First-principles data

Compound; Space group; Case; Functional; Result
Mn2Pd4SiGe; Amm2, no. 38; spins alternating (010) planes; r2SCAN; "density of states N(E) averaged over approximately EF ± 0.4 eV 0.335 states/eV per atom; max. atomic spin moment ms 4.091 μB"
HfPd2Te6; R-3, no. 148; -; LDA; density of states N(E) averaged over approximately EF ± 0.4 eV 0.544 states/eV per atom
Al5N4As; Cm, no. 8; Se_N defect (site 1 of 2), 1 in 12; optB86b-vdW; density of states N(E) averaged over approximately EF ± 0.4 eV 0.098 states/eV per atom
SrCa7Ni4; P1, no. 1; +1.5% biaxial strain in the (100) plane; r2SCAN; "density of states N(E) averaged over approximately EF ± 0.4 eV 0.795 states/eV per atom; strain-induced change in total energy 1.833 meV atom⁻¹; average in-plane stress (tensile positive) 0.617 GPa"